Computed values

MACE-MPA-0+D3(BJ) (machine-learned potential) predicts that MgZn5S2Se4 (Cm) has a cell volume V (24 atoms) of 533.5 Å³.
PBEsol gives OsPt5 (Cmmm) a cell volume V (12 atoms) of 178.0 Å³.
MACE-MPA-0 (machine-learned potential) predicts that Pb2BiNbO6 (Amm2) has a cell volume V of 352.1 Å³ and a number of formula units Z of 2.
r2SCAN+rVV10 predicts that PtSi3P2 (P1) has a cell volume V of 204.5 Å³, a number of formula units Z of 2 and a volume per atom of 17.04 Å³.
LDA gives Ag3PO4 (Cmc2_1) a cell volume V of 421.4 Å³ and a number of atoms in the cell of 32.
MACE-MPA-0+D3(BJ) (machine-learned potential) gives K3NaS4O10 (Pm) a cell volume V of 302.1 Å³, a number of formula units Z of 1 and a volume per atom of 16.78 Å³.
r2SCAN+D3(BJ) predicts that RbTaOI3Br (P1) has a cell volume V of 227.0 Å³ and a number of formula units Z of 1.
r2SCAN+rVV10 predicts that La4RuN (C2/m) has a cell volume V of 349.3 Å³ and a number of atoms in the cell of 12.